Calculated properties

1. MgPt2Y2 in P4/mbm: DFT-r2SCAN unit cell volume (Z = 2) 220.5 Å³
2. Li2ReO3 in C2/m: DFT-r2SCAN unit-cell volume (Z = 4) 209.8 Å³
3. silver nitrate in Pnma: DFT-PBEsol volume of the unit cell (20 atoms) 269.8 Å³, volume per atom 13.49 Å³
4. silica in P6322: DFT-r2SCAN volume of the conventional unit cell (Z = 4) 188.1 Å³, volume per atom 15.68 Å³